* monoclinic Y6NiSe3S2 (C2/m): r2SCAN (remark: metallic, and in good metals electrons carry most of the heat) ratio of bulk to shear moduli (K/G) 1.53, longitudinal wave speed c_L 5.07 km/s, v_t 3.00 km/s, Debye sound velocity v_D 3.32 km/s, characteristic Debye temperature Θ 347 K, κ_min 0.76 W m-1 K-1
* rhombohedral FrPtF6 (R-3m), (0001) biaxial strain, ε_∥ = +2%, ε_⊥ = 0: HSE03 lowest Γ-point phonon frequency excluding acoustic modes (imaginary reported as negative) 31.72 cm-1